First-principles data

Compound	Symmetry	Theory	Remark	Result
ScCo7Ga16	P1	r2SCAN	-	theoretical density 7.33 g/cm³; signed distance to the hull of all other phases (positive above) 92 meV/atom; cohesive energy of the solid 3.62 eV atom⁻¹; DOS at the Fermi level 0.46 per eV per atom
Ti3TaN	C2/m	r2SCAN	-	optical absorption per unit volume of a small spherical particle in water between 400 and 700 nm 15 μm²/μm³; optical absorption per unit volume of a small spherical particle in water between 700 and 1350 nm 4.6 μm²/μm³
Ti4NbBi4	I4/m	r2SCAN	-	number of 6p electrons per bismuth atom in filled states 3.6; Bi 6p-band center vs. EF (occupied states) -2.70 eV
amorphous Ta0.7Y0.3O2.2 on 4H-SiC	-	dielectric-dependent PBE0	a learned potential made the glass	theoretical band-gap energy of the gate insulator 5.856 eV